formula  symmetry  theory  temperature coefficient of resistivity at 300 K [% per K]  electrical resistivity at 77 K [μΩ·cm]  resistivity of a 8 nm nanowire along the most favorable of the three axes at 300 K [μΩ·cm]  electronic mean free path λ at T = 300 K weighted by contribution to the current [nm]  τ$_{Drude}$ (300 K) [fs]  electronic thermal conductivity κ$_e$ at 300 K estimated using the Wiedemann-Franz law [W m⁻¹ K⁻¹]
orthorhombic Ba$_3$GaAlGe$_2$  Imm2  DFT-r2SCAN  0.35  20  65  4.7  11  7.2
tetragonal Sc$_5$SiS$_4$  I4/m  DFT-r2SCAN  0.39  2.4  30  6.5  9.7  33
SrAl4  I4/mmm  DFT-r2SCAN  0.37  3.6  36  11  12  34
orthorhombic TiGe$_2$  Cmcm  DFT-r2SCAN  0.39  2.9  41  10  20  27
tetragonal LaRu$_2$Si$_2$  I4/mmm  DFT-r2SCAN  0.38  2.4  21  10  17  44